Simulation summary

Formula; Symmetry; Functional; Result
Al5 Cu3; Pmm2; EAM (force field); "unit cell volume 120.5 Å³; number of formula units Z 1"
θ-Ni2Si; P63/mmc; DFT (LDA); "unit cell volume (Z = 2) 62.28 Å³; volume per atom 10.38 Å³"
InGe; P63/mmc; PET-MAD-S 1.6 (machine-learned potential); unit cell volume (4 atoms) 96.16 Å³
Al1 O4 P1; I4̄; DFT (r2SCAN); "unit cell volume 185.3 Å³; number of formula units Z 2; volume per atom 15.44 Å³"
Br6 Cd1 Cs2 V1; Fm3̄m; r²SCAN+U+rVV10; "unit cell volume 1264 Å³; number of atoms in the cell 40"
AcIrSi3; I4mm; DFT (r2SCAN); "unit cell volume (Z = 2) 189.9 Å³; volume per atom 18.99 Å³"
C4 Ge1 Si3; Amm2; hybrid DFT (HSE06); "unit cell volume 177.8 Å³; number of formula units Z 2"
Cu8 Ga3 Mg1; P3m1; DFT (r2SCAN); "unit cell volume 158.3 Å³; number of atoms in the cell 12; volume per atom 13.19 Å³"
ordered Ge₀.₂₅Si₀.₇₅; P4̄m2; DFT (r2SCAN); "unit cell volume 82.88 Å³; number of atoms in the cell 4"
Cd5S4Se; Cm; hybrid DFT (HSE06); "unit cell volume 523.0 Å³; number of formula units Z 2"
SnO2; I41/amd; DFT (r2SCAN); unit cell volume (12 atoms) 345.4 Å³
Mo6RuAl; Pm-3; DFT (LDA); "unit cell volume 117.4 Å³; number of atoms in the cell 8"
Cs1 F5 K2 Mn1; P4/mbm; PBE+U; "unit cell volume 361.8 Å³; number of formula units Z 2; volume per atom 20.10 Å³"
Au5 Cs1 Se3; Pmma; DFT (PBE); unit cell volume (18 atoms) 630.0 Å³
Al1 Ga1 La1 Pd1; R3m; DFT (PBEsol); "unit cell volume (hexagonal axes) 253.0 Å³; number of atoms in the cell 12"
TaRhPt2; P4/mmm; DFT (PBEsol); "unit cell volume 59.96 Å³; number of atoms in the cell 4"